Simulation summary

| Compound | Space group | Case | Method | Number of unpaired electrons (q = +1) | Number of unpaired electrons (q = 0) | Number of unpaired electrons (q = -1) |
|---|---|---|---|---|---|---|
| α-quartz silicon(IV) oxide | P3221 | O-site N (N_{O}) | r²SCAN with HSE06 band edges | 2 | 1 | 0.00 |
| tetragonal silicon(IV) sulfide | I-42d | S-site F (F_{S}) | r²SCAN with HSE06 band edges | 0.00 | 1 | 0.00 |